When IrPtSi2 (Pmc21) is calculated with r²SCAN, the plasma energy ħω_p is 4.01 eV, the square root of the mean-square Fermi velocity is 8.41 ×10⁵ m/s, the ρλ is 26.1 ×10⁻¹⁶ Ω m², the lowest Drude plasma frequency is 2.93 eV, the maximum plasma energy ħω_p is 5.52 eV and the figure of merit ρλ along the optimal transport axis is 14.0 ×10⁻¹⁶ Ω m².

When Ta3BC2 (I4/mmm) is calculated with r²SCAN, the plasma energy ħω_p is 6.56 eV, the square root of the mean-square Fermi velocity is 7.94 ×10⁵ m/s, the ρλ is 9.22 ×10⁻¹⁶ Ω m², the lowest Drude plasma frequency is 6.51 eV, the maximum plasma energy ħω_p is 6.59 eV and the figure of merit ρλ along the optimal transport axis is 9.14 ×10⁻¹⁶ Ω m².

When CrMn2Ni (P4/mmm) is calculated with r²SCAN, the plasma energy ħω_p is 4.41 eV, the square root of the mean-square Fermi velocity is 4.54 ×10⁵ m/s, the ρλ is 12.4 ×10⁻¹⁶ Ω m², the lowest Drude plasma frequency is 4.00 eV, the maximum plasma energy ħω_p is 4.60 eV and the figure of merit ρλ along the optimal transport axis is 10.9 ×10⁻¹⁶ Ω m².

We ran r²SCAN on Sr2Pd3In6 (P-62m) and found that its plasma energy ħω_p is 4.53 eV, its square root of the mean-square Fermi velocity is 7.13 ×10⁵ m/s, its ρλ is 17.8 ×10⁻¹⁶ Ω m², its lowest Drude plasma frequency is 4.30 eV, its maximum plasma energy ħω_p is 4.96 eV and its figure of merit ρλ along the optimal transport axis is 14.5 ×10⁻¹⁶ Ω m².

When Sr2Cu2Ag (Immm) is calculated with r²SCAN, the plasma energy ħω_p is 3.85 eV, the square root of the mean-square Fermi velocity is 5.74 ×10⁵ m/s, the ρλ is 20.4 ×10⁻¹⁶ Ω m², the lowest Drude plasma frequency is 3.11 eV, the maximum plasma energy ħω_p is 4.40 eV and the figure of merit ρλ along the optimal transport axis is 16.9 ×10⁻¹⁶ Ω m².

When Ca2Pd3Ga5 (Ibam) is calculated with r²SCAN, the plasma energy ħω_p is 3.63 eV, the square root of the mean-square Fermi velocity is 5.04 ×10⁵ m/s, the ρλ is 20.1 ×10⁻¹⁶ Ω m², the lowest Drude plasma frequency is 3.32 eV, the maximum plasma energy ħω_p is 4.04 eV and the figure of merit ρλ along the optimal transport axis is 16.9 ×10⁻¹⁶ Ω m².

When La2IrPd3In2 (P3m1) is calculated with r²SCAN, the plasma energy ħω_p is 3.94 eV, the square root of the mean-square Fermi velocity is 5.33 ×10⁵ m/s, the ρλ is 17.7 ×10⁻¹⁶ Ω m², the lowest Drude plasma frequency is 2.71 eV, the maximum plasma energy ħω_p is 4.43 eV and the figure of merit ρλ along the optimal transport axis is 14.4 ×10⁻¹⁶ Ω m².

When BaCaAu4In2 (R-3m) is calculated with r²SCAN, the plasma energy ħω_p is 5.47 eV, the square root of the mean-square Fermi velocity is 7.66 ×10⁵ m/s, the ρλ is 13.5 ×10⁻¹⁶ Ω m², the lowest Drude plasma frequency is 2.99 eV, the maximum plasma energy ħω_p is 6.35 eV and the figure of merit ρλ along the optimal transport axis is 10.4 ×10⁻¹⁶ Ω m².

When Zn2InGa5 (Immm) is calculated with r²SCAN, the plasma energy ħω_p is 7.17 eV, the square root of the mean-square Fermi velocity is 10.5 ×10⁵ m/s, the ρλ is 10.7 ×10⁻¹⁶ Ω m², the lowest Drude plasma frequency is 6.54 eV, the maximum plasma energy ħω_p is 8.01 eV and the figure of merit ρλ along the optimal transport axis is 9.12 ×10⁻¹⁶ Ω m².

When La2AuGa7 (P-4m2) is calculated with r²SCAN, the plasma energy ħω_p is 2.77 eV, the square root of the mean-square Fermi velocity is 6.05 ×10⁵ m/s, the ρλ is 42.1 ×10⁻¹⁶ Ω m², the lowest Drude plasma frequency is 1.65 eV, the maximum plasma energy ħω_p is 3.19 eV and the figure of merit ρλ along the optimal transport axis is 33.4 ×10⁻¹⁶ Ω m².

When Au2PdAl (Cmcm) is calculated with r²SCAN, the plasma energy ħω_p is 6.01 eV, the square root of the mean-square Fermi velocity is 8.70 ×10⁵ m/s, the ρλ is 12.3 ×10⁻¹⁶ Ω m², the lowest Drude plasma frequency is 5.56 eV, the maximum plasma energy ħω_p is 6.47 eV and the figure of merit ρλ along the optimal transport axis is 11.4 ×10⁻¹⁶ Ω m².

When Y7Ni2S2 (Imm2) is calculated with r²SCAN, the plasma energy ħω_p is 1.87 eV, the square root of the mean-square Fermi velocity is 2.24 ×10⁵ m/s, the ρλ is 35.1 ×10⁻¹⁶ Ω m², the lowest Drude plasma frequency is 1.05 eV, the maximum plasma energy ħω_p is 2.81 eV and the figure of merit ρλ along the optimal transport axis is 16.8 ×10⁻¹⁶ Ω m².